formula	symmetry	theory	result
GaAlNAs	P3m1	LDA	cell volume 63.01 Å³; number of formula units Z 1
Hf<sub>2</sub>RhPd<sub>3</sub>	P4mm, No. 99	PBEsol	unit cell volume (Z = 1) 98.30 Å³
sphalerite-type cadmium(II) selenide	-	r2SCAN	cell volume V 229.9 Å³; number of atoms in the cell 8; volume per atom 28.74 Å³
HoPt3	Pm-3m	r2SCAN	unit cell volume (Z = 1) 67.84 Å³; volume per atom 16.96 Å³
Na<sub>2</sub>PdCrF<sub>7</sub>	Imma, No. 74	PBE+U	volume of the unit cell 615.6 Å³; number of formula units Z 4; volume per atom 13.99 Å³
TlAsSe2	P21	r2SCAN	unit cell volume (8 atoms) 240.1 Å³
ordered Ba<sub>0.2</sub>Ca<sub>0.8</sub>Se	R-3m, No. 166	r2SCAN	volume of the unit cell (hexagonal axes, 30 atoms) 842.4 Å³
ZnInGaZrN<sub>4</sub>	Pm, No. 6	r2SCAN	unit cell volume (Z = 1) 108.7 Å³; volume per atom 13.58 Å³